First-principles data

Task: estimate the r2SCAN result for Na₂Sb₄O₇ in C2/c, No. 15.
Answer: m*_h,b 1.6 m₀, hole effective mass perpendicular to the ab plane 2.2 m₀ and hole effective mass along a 2.7 m₀

Task: estimate the HISS+SOC result for Cd2Hg4Se3S3 in P1.
Answer: computed minimum vertical band gap 1.031 eV

Q: What does r2SCAN give for UPS in P4/nmm?
A: The colour parameter L* is 66, the colour parameter a* is 9, the b* (CIELAB color) is 6 and the CIELAB chroma C* is 11.

Q: What does r2SCAN give for Fe₄Pt in I4/m, No. 87?
A: The colour parameter L* is 81 and the b* (CIELAB color) is 6.